Calculated properties

| Crystal | Space group | Method | Density of states at the Fermi level [per eV per atom] |
|---|---|---|---|
| LaCrFeP2 | I-4m2, No. 119 | r²SCAN | 0.28 |
| CaZrAs2 | R3m, No. 160 | r²SCAN | 0.17 |
| Y6MgAg5 | Immm, No. 71 | r²SCAN | 0.61 |
| Mg2Pd2Zn3 | C2/m, No. 12 | r²SCAN | 0.35 |
| Ba3Ga2 | P63/m | r²SCAN | 0.61 |
| LaCoSiN | P4/nmm, No. 129 | r²SCAN | 0.36 |
| Zr2Ag4Zn3 | Fmmm | r²SCAN | 0.43 |
| VWB2 | Amm2, No. 38 | r²SCAN | 0.42 |
| BaAu2Si | Pm, No. 6 | r²SCAN | 0.22 |
| AuSn4Sb | Cmcm | r²SCAN | 0.43 |
| RuIrP | F-43m | r²SCAN | 0.81 |
| CeEuPt2Ge4 | Amm2, No. 38 | r²SCAN | 0.59 |
| Sr2Ag3Zn4In | P-4m2, No. 115 | r²SCAN | 0.52 |
| Au3Zn2Sn2 | C2/m, No. 12 | r²SCAN | 0.32 |
| ScHfNi2Sb2 | I-42d | r²SCAN | 0.38 |
| Pt5Al2Si | Pbam | r²SCAN | 0.37 |